First-principles data

1. Na<sub>2</sub>S<sub>3</sub> (sodium trisulfide) (Pnma, No. 62): r²SCAN+rVV10 cell volume (Z = 4) 420.6 Å³
2. intermetallic AuPb<sub>2</sub>Sn<sub>2</sub> (Aea2, No. 41): PBE conventional cell volume (20 atoms) 567.4 Å³, volume per atom 28.37 Å³
3. InAlGe (P63/mmc): PBE (remark: doubtful: it relaxed to a cell whose proportions differ from the given one's by over 8%) unit cell volume 145.9 Å³, number of atoms in the cell 6
4. lanthanum gold silicide La<sub>3</sub>Au<sub>4</sub>Si<sub>4</sub> (Immm, No. 71): r2SCAN volume of the unit cell (Z = 2) 466.4 Å³, volume per atom 21.20 Å³